CuSbAsO6 (C2/c) | r²SCAN+U | number of 4s electrons per arsenic atom in filled states 0.7 | VBM-referenced center of mass of the occupied As 4s partial DOS -9.67 eV | number of 4p electrons per arsenic atom in filled states 1.1 | VBM-referenced center of mass of the occupied As 4p partial DOS -5.54 eV | number of 2p electrons per oxygen atom in filled states 5.0 | VBM-referenced center of mass of the occupied O 2p partial DOS -2.82 eV
InNdPt (P-62m) | Meep, on r²SCAN | wire-grid PER at 193 nm 13.7 dB | wire-grid polarizer transmittance at 193 nm 26 %